Calculated properties

## NaPbLaBr6 (space group P3)
PET-MAD-S 1.6 (machine-learned potential) results
volume of the unit cell: 261.9 Å³
number of atoms in the cell: 9

## BeBr2 (space group Ibam)
rev-vdW-DF2 results
unit cell volume: 316.1 Å³
number of atoms in the cell: 12

## LiF (space group P63/mmc)
r2SCAN results
cell volume V (Z = 4): 65.04 Å³
volume per atom: 8.130 Å³

## Mn2Au3Cu (space group P4/mmm)
PBEsol results
unit cell volume (Z = 1): 89.76 Å³

## Nd2Cr3Co (space group Cmcm)
PBE results
volume of the conventional unit cell (24 atoms): 447.8 Å³

## Bi2Sb2STe5 (space group P2/m)
HSE06+D3 results
unit-cell volume: 319.2 Å³
number of formula units Z: 1
volume per atom: 31.92 Å³

## RuNiSi4 (space group R-3m)
r2SCAN results
unit cell volume (hexagonal axes, Z = 3): 250.8 Å³

## Mo3ReS5Se3 (space group Pm)
PBE+D3(BJ) results
conventional cell volume (12 atoms): 217.1 Å³
volume per atom: 18.09 Å³

## Mn6GaSn (space group P4/mmm)
r2SCAN results
remark: not the ground state; doubtful
volume of the unit cell: 124.4 Å³
number of formula units Z: 1

## In2Ge2O5 (space group P-3m1)
LDA results
unit cell volume (Z = 1): 115.7 Å³

## LiNiF3 (space group R-3)
r²SCAN+U results
unit cell volume (hexagonal axes): 305.4 Å³
number of atoms in the cell: 30
volume per atom: 10.18 Å³

## AgHg2InTe4 (space group I-42m)
r2SCAN results
unit cell volume (Z = 2): 556.6 Å³

## Co3Ga2Ge2 (space group C2/m)
r2SCAN results
cell volume (Z = 2): 180.3 Å³

## Ba2MgAsP (space group C2/m)
r2SCAN results
cell volume (Z = 4): 622.2 Å³

## nevskite (BiSe) (space group P-3m1)
PET-OMat-S+D3(BJ) (machine-learned potential) results
unit-cell volume: 350.5 Å³
number of formula units Z: 6
volume per atom: 29.21 Å³

## ScCo2Pb (space group Fm-3m)
PET-OMat-S (machine-learned potential) results
unit cell volume: 251.6 Å³
number of atoms in the cell: 16

## C16H22Br6F2As2Sn (space group P-1)
LDA results
unit cell volume (49 atoms): 602.6 Å³

## AlGaAs2 (space group P4/mmm)
PBEsol results
unit cell volume: 73.47 Å³
number of formula units Z: 1
volume per atom: 18.37 Å³

## ordered GaSe0.75S0.25 (space group R3m)
PET-OMat-S+D3(BJ) (machine-learned potential) results
conventional cell volume (hexagonal axes): 568.6 Å³
number of atoms in the cell: 24
volume per atom: 23.69 Å³

## Rh2BH (space group P63/mmc)
r2SCAN results
cell volume (Z = 2): 73.52 Å³
volume per atom: 9.190 Å³

## Hf3Ti3N4 (space group R32)
r2SCAN results
cell volume (hexagonal axes): 375.1 Å³
number of formula units Z: 3

## ZnTe (space group R3m)
PBE0-1/3 results
conventional cell volume (hexagonal axes): 518.1 Å³
number of formula units Z: 9

## Li2BaSnO4 (space group I-42m)
PBEsol+D3(BJ) results
conventional cell volume: 216.3 Å³
number of atoms in the cell: 16

## Hf2MoN3 (space group Immm)
r2SCAN results
cell volume (12 atoms): 133.9 Å³

## BaSrGa4O8 (space group P-31m)
MACE-MPA-0 (machine-learned potential) results
unit-cell volume: 212.4 Å³
number of formula units Z: 1
volume per atom: 15.17 Å³

## Na2Ge3P3 (space group C2/m)
r2SCAN results
volume of the conventional unit cell: 723.2 Å³
number of formula units Z: 4
volume per atom: 22.60 Å³

## Mg2NiZn (space group Fm-3m)
optPBE-vdW results
unit-cell volume (Z = 4): 252.9 Å³

## SrRu2Rh2B4 (space group P-4)
r²SCANh results
unit cell volume (Z = 2): 226.1 Å³

## 1T-GeS2 (space group P-3m1)
PBE+D3(BJ) results
volume of the conventional unit cell (3 atoms): 57.88 Å³

## Mg2Ge2As3P (space group C2)
r2SCAN results
unit cell volume: 383.5 Å³
number of atoms in the cell: 16
volume per atom: 23.97 Å³

## RbAgH2I4 (space group I222)
PBEsol+D3 results
unit cell volume: 496.8 Å³
number of atoms in the cell: 16

## U2SiAs (space group Cmcm)
r2SCAN results
volume of the unit cell: 384.3 Å³
number of formula units Z: 4